Calculated properties

Task: estimate the r2SCAN result for PtBaTeO6 in P312 (T/K = 600).
Answer: phononic part of the thermal conductivity for heat flow along the crystallographic a axis 5.0 W/(m K), b-axis lattice thermal conductivity 5.0 W/(m K) and lattice thermal conductivity κl in the c direction 2.0 W/(m K)

Q: What does r2SCAN give for TiMn2S4 in Imma (T/K = 300) (remark: metallic, and in good metals electrons carry most of the heat; the lattice part leaves out scattering by electrons, so may be too high)?
A: The phonon thermal conductivity (κph) is 2.9 W/(m K), the lattice thermal conductivity κl in the absence of isotopic disorder is 2.9 W/(m K), the κL at 100 nm grain size is 1.9 W/(m K), the lattice component of thermal diffusivity is 1.5 mm²/s, the constant-volume volumetric heat capacity ρc_v is 1.95 MJ/(m³ K) and the heat-capacity-weighted phonon–phonon linewidth in per cent of frequency is 4.6.

Q: What does r2SCAN give for HgCu2SiS4 in I-42m (T/K = 300)?
A: The phonon thermal conductivity (κph) is 1.4 W/(m K), the lattice thermal conductivity κl in the absence of isotopic disorder is 1.5 W/(m K), the κL at 100 nm grain size is 1.0 W/(m K), the lattice component of thermal diffusivity is 0.75 mm²/s, the constant-volume volumetric heat capacity ρc_v is 1.92 MJ/(m³ K) and the heat-capacity-weighted phonon–phonon linewidth in per cent of frequency is 4.4.

Q: What does r2SCAN give for chalcopyrite zinc silicon diarsenide (T/K = 600)?
A: The phononic part of the thermal conductivity for heat flow along the crystallographic a axis is 10 W/(m K), the b-axis lattice thermal conductivity is 10 W/(m K) and the lattice thermal conductivity κl in the c direction is 9.4 W/(m K).